{"compound": "Hg6CdAs4Br6", "space_group": "Pa-3", "method": "r2SCAN+rVV10", "density [g/cm³]": 7.29, "energy above competing phases [meV/atom]": -22, "cohesive energy [eV/atom]": 2.04}
{"compound": "NaBiSTe", "space_group": "R3m, rhombohedral", "method": "PBEsol", "density [g/cm³]": 5.900, "mean distance to the nearest neighbour [Å]": 2.928, "lattice constant a [Å]": 4.215, "lattice constant c [Å]": 21.49, "mean distance from the Na site to its 6 nearest neighbours [Å]": 3.084}
{"compound": "amorphous In0.48Ga0.36Sn0.16O1.58", "method": "r2SCAN+rVV10", "remark": "a learned potential made the glass", "density [g/cm³]": 6.297, "Young's modulus [GPa]": 109.487, "mean coordination of the cations": 5.328, "mean bond length [Å]": 2.058, "formation energy [eV/atom]": -1.850}
{"compound": "YSc3O6", "space_group": "P21/m, monoclinic", "method": "r2SCAN", "density [g/cm³]": 4.61, "energy above competing phases [meV/atom]": 42, "cohesive energy [eV/atom]": 7.15}
{"compound": "Y2FeCo2", "space_group": "Immm, orthorhombic", "method": "r2SCAN", "density [g/cm³]": 6.46}
{"compound": "half-Heusler LaPdBi", "method": "r2SCAN", "density [g/cm³]": 9.09, "energy above competing phases [meV/atom]": -95, "cohesive energy [eV/atom]": 4.54}
{"compound": "scheelite-type NaIO4", "method": "r2SCAN+rVV10", "density [g/cm³]": 4.38, "energy above competing phases [meV/atom]": 107, "cohesive energy [eV/atom]": 3.08, "lab value": "density = 4174 kg/m³ (tetragonal, 298 K)"}
{"compound": "Pb3GeO5", "space_group": "P21, monoclinic", "method": "r2SCAN", "density [g/cm³]": 8.28, "energy above competing phases [meV/atom]": -3, "cohesive energy [eV/atom]": 4.42}
{"compound": "amorphous Hf31Ni45P24", "method": "r2SCAN", "remark": "a learned potential made the glass", "density [g/cm³]": 10.443, "formation energy [eV/atom]": -0.743}
{"compound": "amorphous La0.33Ta0.29Ti0.2Ge0.18O1.98", "method": "r2SCAN+rVV10", "remark": "a learned potential made the glass", "density [g/cm³]": 6.13}
{"compound": "Ba2Pt4ZnIn3", "space_group": "P-4m2, tetragonal", "method": "r2SCAN", "density [g/cm³]": 10.2}
{"compound": "Na2ScIn3Te6", "space_group": "P-3m1, trigonal", "method": "r2SCAN+rVV10", "density [g/cm³]": 5.69, "energy above competing phases [meV/atom]": 16, "cohesive energy [eV/atom]": 3.30, "states at Fermi level [per eV per atom]": 0.14}
{"compound": "Ba2In2Se5", "space_group": "Pbca", "method": "r2SCAN", "density [g/cm³]": 5.25, "energy above competing phases [meV/atom]": -4, "cohesive energy [eV/atom]": 3.91}
{"compound": "Au6Ge5S9", "space_group": "P2221, orthorhombic", "method": "r2SCAN+rVV10", "density [g/cm³]": 6.92, "energy above competing phases [meV/atom]": 88, "cohesive energy [eV/atom]": 3.72, "states at Fermi level [per eV per atom]": 0.16}
{"compound": "SrLu3Zr8N12", "space_group": "P2/m, monoclinic", "method": "r2SCAN", "density [g/cm³]": 8.23, "energy above competing phases [meV/atom]": 27, "cohesive energy [eV/atom]": 6.81, "states at Fermi level [per eV per atom]": 0.23}
{"compound": "LuPt", "space_group": "Cmcm, orthorhombic", "method": "r2SCAN", "density [g/cm³]": 14.79, "mean distance to the nearest neighbour [Å]": 2.821, "lattice constant a [Å]": 3.681, "lattice constant b [Å]": 10.35, "lattice constant c [Å]": 4.364, "mean distance from the Lu site to its 7 nearest neighbours [Å]": 2.916}
{"compound": "Ba3Y2MoO9", "space_group": "Immm", "method": "r2SCAN", "density [g/cm³]": 5.92}
{"compound": "Ba3CdTa2O9", "space_group": "P-3m1, trigonal", "method": "r2SCAN", "density [g/cm³]": 7.84, "energy above competing phases [meV/atom]": -49, "cohesive energy [eV/atom]": 6.31}
{"compound": "ordered GaAs0.5Sb0.5", "space_group": "Amm2, orthorhombic", "method": "r2SCAN", "density [g/cm³]": 5.419, "mean distance to the nearest neighbour [Å]": 2.514, "lattice constant a [Å]": 8.368, "lattice constant b [Å]": 8.355, "lattice constant c [Å]": 11.79}
{"compound": "La2TiAu4O2", "space_group": "Cmcm, orthorhombic", "method": "r2SCAN", "density [g/cm³]": 11.15, "cohesive energy [eV/atom]": 5.26, "states at Fermi level [per eV per atom]": 0.351}
{"compound": "BaBeB4O8", "space_group": "P63mc, hexagonal", "method": "r2SCAN", "density [g/cm³]": 3.96, "energy above competing phases [meV/atom]": 78, "cohesive energy [eV/atom]": 6.52}
{"compound": "LuCoC", "space_group": "P4/nmm, tetragonal", "method": "r2SCAN", "density [g/cm³]": 9.88, "energy above competing phases [meV/atom]": 222, "cohesive energy [eV/atom]": 5.73, "states at Fermi level [per eV per atom]": 0.40}
{"compound": "Hf2MnIr", "space_group": "Fm-3m", "method": "r2SCAN", "density [g/cm³]": 15.22, "cohesive energy [eV/atom]": 6.38, "states at Fermi level [per eV per atom]": 0.14}
{"compound": "La2CoH6", "space_group": "Fm-3m, cubic", "method": "r2SCAN", "density [g/cm³]": 5.74, "energy above competing phases [meV/atom]": 59, "cohesive energy [eV/atom]": 3.51, "states at Fermi level [per eV per atom]": 0.34}
{"compound": "Ac4Cd5In3", "space_group": "P3m1", "method": "r2SCAN+rVV10", "density [g/cm³]": 8.33, "cohesive energy [eV/atom]": 3.00, "states at Fermi level [per eV per atom]": 0.647}
{"compound": "amorphous Hf0.56Al0.44O1.78", "method": "r2SCAN+rVV10", "remark": "a learned potential made the glass", "density [g/cm³]": 7.32}
{"compound": "Ca2AgCu6Pt7O24", "space_group": "P-1, triclinic", "method": "r2SCAN+U", "density [g/cm³]": 9.11, "energy above competing phases [meV/atom]": 43, "states at Fermi level [per eV per atom]": 0.17}
{"compound": "Y3Co8Ni", "space_group": "R-3m, rhombohedral", "method": "r2SCAN", "density [g/cm³]": 7.50}
{"compound": "Ag2GaAlTe4", "space_group": "I-42m", "method": "r2SCAN", "density [g/cm³]": 5.56, "energy above competing phases [meV/atom]": 32, "cohesive energy [eV/atom]": 3.01}
{"compound": "YTiB4", "space_group": "P6/mmm", "method": "r2SCAN", "density [g/cm³]": 4.90, "energy above competing phases [meV/atom]": 28, "cohesive energy [eV/atom]": 6.44, "states at Fermi level [per eV per atom]": 0.24}
{"compound": "Rb2SnSb2Se6", "space_group": "P-3, trigonal", "method": "r2SCAN", "density [g/cm³]": 4.62, "energy above competing phases [meV/atom]": 3, "cohesive energy [eV/atom]": 2.99}
{"compound": "Mn4OF6", "space_group": "P42/nmc, tetragonal", "method": "r2SCAN+U", "density [g/cm³]": 4.39, "energy above competing phases [meV/atom]": 4}